DFT results

Sc2RhGa [P4/mmm]; DFT (r2SCAN); avg. Bader vol. (Sc): 11.0 Å3; avg. Bader vol. (Rh): 24.7 Å3; avg. Bader vol. (Ga): 23.9 Å3
C14H18Cl3NO2S [P21]; r2SCAN+rVV10; avg. Bader vol. (C): 9.2 Å3; avg. Bader vol. (H): 6.7 Å3; avg. Bader vol. (O): 15.6 Å3; avg. Bader vol. (N): 15.8 Å3; avg. Bader vol. (S): 16.6 Å3; avg. Bader vol. (Cl): 28.3 Å3
Tb5Mg24 [I-43m]; DFT (r2SCAN); avg. Bader vol. (Tb): 26.0 Å3; avg. Bader vol. (Mg): 21.1 Å3
Fr2AgGaCl6 [Fm-3m]; r2SCAN+rVV10; avg. Bader vol. (Fr): 37.9 Å3; avg. Bader vol. (Ag): 18.9 Å3; avg. Bader vol. (Ga): 9.4 Å3; avg. Bader vol. (Cl): 27.6 Å3